Computed values

| Compound | Symmetry | System | Method | Remark | Result | expt. |
|---|---|---|---|---|---|---|
| Y$_{6}$As$_{5}$P | C2/m | - | r²SCAN | - | states at the Fermi level per eV per atom of its element (Y 4d) 0.080; states at the Fermi level per eV per atom of its element (As 4s) 0.00; states at the Fermi level per eV per atom of its element (As 4p) 0.071; states at the Fermi level per eV per atom of its element (P 3p) 0.059 | - |
| lanthanum silicide La$_{5}$Si$_{3}$ | I4/mcm | - | r²SCAN | - | density 5.71 g/cm³ | density 5.828 g/cm³ (X-ray) |
| L12 PdCu$_{3}$ | Pm$\bar{3}$m | lithium dopant on a palladium site ($\mathrm{Li_{Pd}}$), substituted fraction x = 1/8 | HSE06 | doubtful: it includes the strain energy of another functional's geometry | substitution energy 0.4 eV | - |
| niobium palladium silicide NbPdSi | Imma | - | MACE-MPA-0 (machine-learned potential) | - | bulk modulus 240 GPa | - |
| film of cubic AlAs (110) on cubic ZnGa$_{2}$O$_{4}$ (110) | - | - | r2SCAN+rVV10 | - | work of separation 1.59 J/m²; shortest distance across 1.80 Å; interface dipole 0.0787 eV | - |
| La-Sc-Zn-Ga compound La$_{2}$ScZn$_{3}$Ga$_{4}$ | P$\bar{4}$m2 | - | r²SCAN | - | width of hyperbolic range 0.00 eV; mean interband ε2 from 800 to 2500 nm 39 | - |
| Rb$_{2}$MnCl$_{2}$F$_{2}$ | I4/mmm | - | r2SCAN+U | - | calculated band gap 4.8 eV | - |
| CaTaNO2 | #99 | - | SCAN | - | mean electron mass 0.61 m_e | - |
| Pb$_{2}$SnSSe$_{2}$ | P$\bar{3}$m1 | -2% biaxial strain parallel to (10$\bar{1}$0) | PET-MAD-S 1.6 (machine-learned potential) | - | energy relative to the unstrained cell 5.038 meV/atom; mean in-plane stress, positive in tension -1.492 GPa | - |
| KCoI3 | P63/mmc | - | r2SCAN+U+rVV10 shifted to the HSE06 gap | - | refractive index at 589 nm (across c) 2.13; refractive index at 589 nm (along c) 2.15 | - |
| film of tetragonal NbP (101) on tetragonal TlSe (110) | - | - | r2SCAN+rVV10 | this method failed a lab check: work of separation | work of separation 1.81 J/m² | - |
| Pd8Ge2Te | C2/m | - | r²SCAN | - | energy of formation -0.4 eV/atom | - |
| Zr$_{3}$WSSe$_{7}$ | Pm | - | r²SCAN | doubtful: it includes the strain energy of another functional's geometry | energy of formation -1.2 eV/atom | - |
| NpCoBeP2 | I-4m2 | - | r²SCAN | - | reflectance (450 nm) 45 %; reflectance (550 nm) 47 %; reflectance (633 nm) 51 %; reflectance (650 nm) 51 % | - |
| magnesium hafnium sulfide Mg$_{6}$HfS$_{8}$ | Fm$\bar{3}$m | (210) facet | r²SCAN | - | surface energy 0.8 J/m2 | - |
| Ti-Ta-Fe compound Ti$_{5}$TaFe$_{6}$ | Cmmm | - | r²SCAN | - | bulk modulus 139 GPa | - |
| Sc-Rh-In compound Sc$_{2}$Rh$_{3}$In | P$\bar{3}$m1 | - | r²SCAN | - | bulk modulus 160 GPa | - |
| non-crystalline Ni$_{0.63}$Zr$_{0.37}$ | - | - | r²SCAN | a learned potential made the glass | Kubo-Greenwood resistivity at 300 K 169 μΩ cm | - |
| vanadium boride V$_{3}$B$_{4}$ | Immm | (015) facet | r²SCAN | - | work function 4.7 eV | - |
| cerium hafnium oxide CeHf$_{3}$O$_{8}$ | P$\bar{1}$ | native oxygen interstitial ($\mathrm{O_{i}}$) | r2SCAN with HSE06 band edges | - | unpaired electrons (charge +2) 0.00; unpaired electrons (charge +1) 1; unpaired electrons (charge 0) 0.00; unpaired electrons (charge -2) 0.00 | - |
| lanthanum aluminum oxide La$_{3}$AlO$_{6}$ | Cmc2$_{1}$ | - | GW (G₀W₀@r2SCAN) | - | calculated band gap 6.8 eV | - |
| TlCuPSe$_{3}$ | P2$_{1}$/c | - | r²SCAN | - | mean electron mass 0.58 m_e | - |
| NiS6Br2 | P-1 | - | r2SCAN+rVV10 | - | hole mass (at 4° from a) 1.4 m_e; hole mass (at 14° from [01−1]) 10 m_e; hole mass (at 10° from [011]) 11 m_e | - |
| Ni$_{8}$GeSi$_{7}$ | P$\bar{1}$ | at 300 kelvin | r²SCAN | metallic, and in good metals electrons carry most of the heat; the lattice part leaves out scattering by electrons, so may be too high | lattice thermal conductivity (a) 7.7 W/(m K); lattice thermal conductivity (b) 7.5 W/(m K); lattice thermal conductivity (c) 7.3 W/(m K) | - |